DFT results

crystal & space group & functional & result \\
\hline
monoclinic calcium tellurite (CaTeO$_3$) & P2$_1$/c & MACE-MPA-0 (machine-learned potential) & conventional cell volume 323.3 Å³; number of atoms in the cell 20; volume per atom 16.16 Å³ \\
hexagonal WAs & P6$_3$mc & DFT-PBE & conventional cell volume (Z = 2) 69.66 Å³; volume per atom 17.42 Å³ \\